| Formula | Symmetry | Functional | Electronic contribution to the dielectric constant from r2SCAN |
|---|---|---|---|
| cesium hexafluoroaurate | R-3 | r²SCAN | 2.43 |
| Mg2BaP2 | P-3m1 | r²SCAN | 7.24 |
| BiSbS2I2 | Pmn2_1 | r²SCAN | 8.87 |
| CuYBaSe3 | Cmcm | r²SCAN | 6.68 |